Simulation summary

Sn2Mg7Sb2 (R-3m), temperature: 300, bands: hse06, carriers: electrons, doping: 19
functional: phonons at Γ and the response to a field (r2SCAN+rVV10)
static permittivity entered in the AMSET transport calculation: 25.8
effective polar phonon energy: 23 meV